Calculated properties

Fe₅Si₂B (I4/mcm) / PBEsol / formation energy from the elements -0.41 eV per atom